Simulation summary

When Sc$_4$W$_2$In$_3$C$_3$ (C2/c, #15) is calculated with r2SCAN, the mean Bader charge on scandium atoms is 1.58 e, the mean Bader charge on tungsten atoms is 0.81 e, the mean Bader charge on indium atoms is -0.73 e and the mean Bader charge on carbon atoms is -1.92 e.

When Tl3Zn2PdF9 (P-3m1) is calculated with r2SCAN, the mean Bader charge on thallium atoms is 0.89 e, the mean Bader charge on zinc atoms is 1.52 e, the mean Bader charge on palladium atoms is 1.29 e and the mean Bader charge on fluorine atoms is -0.78 e.

When Ca3Co2Cu2As4 (P-3m1) is calculated with r2SCAN, the mean Bader charge on calcium atoms is 1.43 e, the mean Bader charge on cobalt atoms is 0.32 e, the mean Bader charge on copper atoms is -0.16 e and the mean Bader charge on arsenic atoms is -1.15 e.

We ran r2SCAN on RbK2H3 (Immm, #71) and found that its mean Bader charge on rubidium atoms is 0.77 e, its mean Bader charge on potassium atoms is 0.79 e and its mean Bader charge on hydrogen atoms is -0.78 e.